DFT results

Q: What does DFT-HSE06 give for FrNb$_3$O$_8$ [P2$_1$/m, no. 11]?
A: The unit-cell volume (24 atoms) is 429.6 Å³ and the volume per atom is 17.90 Å³.

Task: estimate the vdW-DF-C09 result for NaCl-type KH.
Answer: unit-cell volume (8 atoms) 176.2 Å³ and volume per atom 22.02 Å³

Q: What does PET-MAD-S 1.6 (machine-learned potential) give for Hf$_2$MoSi$_2$ [P4/mbm, no. 127]?
A: The unit-cell volume is 165.1 Å³ and the number of formula units Z is 2.

Q: What does MACE-MPA-0 (machine-learned potential) give for WMoP₂Sb₂ [#8]?
A: The unit-cell volume is 218.9 Å³, the number of formula units Z is 2 and the volume per atom is 18.24 Å³.

Task: estimate the r2SCANh result for YInTe2 [R-3m].
Answer: unit-cell volume (hexagonal axes) 410.2 Å³, number of atoms in the cell 12 and volume per atom 34.18 Å³

Task: estimate the DFT-r2SCAN result for PdSe [P4$_2$/mmc, no. 131].
Answer: unit-cell volume 87.49 Å³ and number of formula units Z 2

Task: estimate the DFT-PBEsol result for MnFePd$_6$ [P4/mmm, no. 123].
Answer: unit-cell volume (Z = 1) 113.1 Å³

Task: estimate the PET-OMat-S (machine-learned potential) result for TaNb$_2$Mn$_3$ [P4/mmm, no. 123].
Answer: unit-cell volume (6 atoms) 86.61 Å³ and volume per atom 14.44 Å³